First-principles data

orthorhombic Al<sub>4</sub>CuIr<sub>2</sub>Ni in Cmmm by r2SCAN -> total EPC strength λ 0.237, electronic mean free path at T = 300 K 20.57 nm
Mo2Ni3Si in Amm2 by r2SCAN -> density of states at the Fermi level 0.71 per eV per atom
Be2SnSiAs4 in I-4, C on As's site, in the growth that favours it most by r2SCAN with HSE06 band edges -> formation energy with the Fermi level at midgap 2.08 eV
cubic Cu<sub>6</sub>FeS<sub>8</sub>Sn in F-43m by r2SCAN -> rigidity modulus 24.0 GPa, Young's modulus 65.5 GPa, Poisson's ratio 0.37, crystallographic density D<sub>x</sub> 4.57 g/cc, bulk modulus −V(∂P/∂V) 82.7 GPa, A<sub>U</sub> 0.90
orthorhombic CN<sub>2</sub>Nb<sub>2</sub>Ta in Amm2 by HSE12s+SOC -> average DOS within approximately ±0.2 eV of the Fermi level 0.398 states/eV per atom
tetragonal CaCuGe<sub>2</sub>Zn in I-4m2 by r2SCAN -> Cu quadrupolar coupling magnitude 7.49 MHz, highest zero-field quadrupole resonance frequency of the Cu nuclei 3.74 MHz, principal component of the electric field gradient at the zinc site -2.19 ×10²¹ V/m², asymmetry parameter of the electric field gradient at Zn 0.00, Zn quadrupolar coupling magnitude 6.46 MHz, highest zero-field quadrupole resonance frequency of the Zn nuclei 1.94 MHz
rhombohedral O<sub>13</sub>Te<sub>6</sub>Zn in R-3 by HSE06 -> ε<sub>∞</sub> 4.63, refr. index 2.15, birefringence δ 0.122, normal-incidence reflectance below the band gap 0.134, electronic polarisability 37.6 Å³ per formula unit
hexagonal Al<sub>3</sub>AuGe<sub>2</sub>La<sub>3</sub> in P-62m by r2SCAN -> interband ε<sub>2</sub> at 0.5 eV 32, interband ε<sub>2</sub> at 0.75 eV 28, interband ε<sub>2</sub> at 1 eV 33, interband ε<sub>2</sub> at 1.25 eV 32, interband ε<sub>2</sub> at 1.5 eV 32, interband ε<sub>2</sub> at 2 eV 24
monoclinic Ga<sub>3</sub>Hf<sub>4</sub>N<sub>3</sub>Zr<sub>2</sub> in C2/c by r2SCAN -> free-carrier plasma frequency 3.57 eV, root mean square (RMS) electron velocity on the Fermi surface 5.03 ×10⁵ m/s, interconnect figure of merit ρλ 20.6 ×10⁻¹⁶ Ω m², ω<sub>p</sub>,min 3.09 eV, ω<sub>p</sub>,max 3.80 eV, electrical resistivity times electron mean free path (ρ·λ) for transport along the best axis 19.2 ×10⁻¹⁶ Ω m²
rhombohedral Ge<sub>2</sub>Si<sub>5</sub>Sn in R3m by GFN1-xTB (tight binding) -> cell volume per atom 23.6 Å³/atom
orthorhombic O<sub>4</sub>Sn<sub>2</sub>Ti in Pbam, spin polarization neglected by r2SCAN+rVV10 -> cell volume per atom 15.1 Å³/atom
monoclinic calcium thiocyanate in C2/c by r2SCAN -> specific heat c<sub>v</sub> at 298 K 0.824 J g⁻¹ K⁻¹
triclinic Lu<sub>4</sub>O<sub>12</sub>Zr<sub>3</sub> in P1 by r2SCAN -> implicit (volume expansion) part of the temperature derivative of the energy gap at 300 K 0.02 meV/K, implicit (lattice dilation) part of the zero-point bandgap correction 6 meV, implicit (lattice dilation) shift of E<sub>g</sub> at 300 K from its static-lattice value 12 meV
tetragonal Ca<sub>2</sub>GeSi<sub>3</sub>Zn<sub>4</sub> in P-4m2, neutral Ca vacancy (VCa), 30 atoms per supercell by PBEsol -> average DOS within approximately ±0.4 eV of the Fermi level 0.229 states/eV per atom
CsTl2ZnF5 in I4/mcm by r2SCAN -> effective mass of conduction electrons within the a–b plane 0.62 m0, conduction-band effective mass along c 0.36 m0
Pb3CdTe4 in C2/m by LDA (remark: without LO-TO splitting) -> highest optical phonon frequency at Γ 114 cm-1
brannerite-type magnesium metavanadate in C2/m, vanadium-on-Mg antisite by r2SCAN with HSE06 band edges -> E(2+/+) - E<sub>VBM</sub> 2.02 eV, E<sub>CBM</sub> - E(2+/+) 2.13 eV, E(+/0) - E<sub>VBM</sub> 3.00 eV, E<sub>CBM</sub> - E(+/0) 1.15 eV
Sr3OsO7 in P4/mbm by r2SCAN -> calculated smallest direct band-gap energy E<sub>g</sub>,dir 0.73 eV, calculated E<sub>g</sub>^SOC 0.58 eV
orthorhombic HfNiZn<sub>2</sub> in Cmcm by r2SCAN -> Fermi-level DOS projected onto Hf 5d orbitals (per eV per Hf atom) 0.67, Fermi-level DOS projected onto Ni 3d orbitals (per eV per Ni atom) 0.38, Fermi-level DOS projected onto Zn 3d orbitals (per eV per Zn atom) 0.010
La3PaO7 in Cmcm by r2SCAN+rVV10 -> cell volume per atom 16.3 Å³/atom
monoclinic AlNa<sub>3</sub>S<sub>3</sub> in P2<sub>1</sub>/c by r2SCAN + SOC -> valence-band spin splitting Δ<sub>v</sub> 0.00 meV, valence-band spin-splitting coefficient α 0.00 eV Å, spin splitting of the conduction band 0.00 meV, conduction band spin splitting parameter α<sub>c</sub> 0.00 eV Å
Y2WCrSi2C in No. 8 by r2SCAN -> Curie temperature T<sub>C</sub> 123 K, T<sub>MFA</sub> 201 K, paramagnetic Curie temperature θ<sub>p</sub> 201 K, spin-wave bandwidth 248 meV
orthorhombic NpCm<sub>2</sub>N<sub>4</sub> in Pbam by r2SCAN -> avg. Bader vol. (Np) 15.0 Å³, average QTAIM atomic volume of Cm 17.5 Å³, avg. Bader vol. (N) 13.4 Å³
cubic AlAu<sub>2</sub>Hf in Fm-3m by LDA -> unit-cell edge length a 6.488 Å [measured: a = 6.55 Å (Cu2AlMn type, from two-phase alloy of this nominal composition, X-ray powder diffraction)]
tetragonal CrSi<sub>3</sub>Ti<sub>4</sub> in I4/mcm, (1 1 0) facet, terminated by Cr<sub>2</sub>Si<sub>2</sub> over 2 Ti by r2SCAN -> E<sub>vac</sub> − E<sub>F</sub> 4.80 eV
orthorhombic silver potassium carbonate in Ibca by r2SCAN -> per-axis rms displacement of K atoms from equilibrium at 298 K 0.126 Å, per-axis rms displacement of Ag atoms from equilibrium at 298 K 0.127 Å, per-axis rms displacement of C atoms from equilibrium at 298 K 0.109 Å, per-axis rms displacement of O atoms from equilibrium at 298 K 0.129 Å
cubic Ag<sub>7</sub>PS<sub>6</sub> in P2<sub>1</sub>3, Cd substituting for Ag (CdAg), Wyckoff position 12b at (0.02, 0.35, 0.32), most favourable chemical potential limit for the defect by r2SCAN with HSE06 band edges (remark: further charges may be stable) -> E<sub>f</sub>(q = +1, E<sub>F</sub> = E<sub>VBM</sub>) -0.70 eV, E<sub>f</sub>(q = -1, E<sub>F</sub> = E<sub>VBM</sub>) 3.04 eV
cubic AlAs (110) with an orthorhombic InGaN<sub>2</sub> (100) [wurtzite (11-20)] overlayer, fit 2 by r2SCAN+rVV10 with HSE06 band edges -> E<sub>v</sub>(InGaN<sub>2</sub>) - E<sub>v</sub>(AlAs) -1.49 eV, E<sub>c</sub>(InGaN<sub>2</sub>) - E<sub>c</sub>(AlAs) -1.87 eV
tetragonal FrK<sub>2</sub>TaTe<sub>4</sub> in I-42m by r2SCAN+rVV10 -> m* of holes parallel to the (001) plane 0.94 m0, effective mass of holes in the c direction 0.78 m0
orthorhombic AtNTi in Pmmn by PET-MAD-S 1.6+D3(BJ) (machine-learned potential) (remark: without LO-TO splitting) -> highest optical phonon frequency at Γ 632 cm-1
hexagonal Bi<sub>3</sub>Ga<sub>3</sub>Zr<sub>10</sub> in P-62m, neutral Ga-on-Zr antisite (GaZr) (next to 3 Bi, 2 Ga and 10 Zr), 32 atoms per supercell by r2SCAN+D3(BJ)-ATM+SOC -> average DOS within approximately ±0.4 eV of the Fermi level 0.631 states/eV per atom
tetragonal BGaNb<sub>4</sub> in P4/mcc by r2SCAN -> magnetic moment per atom 0.00 μB per atom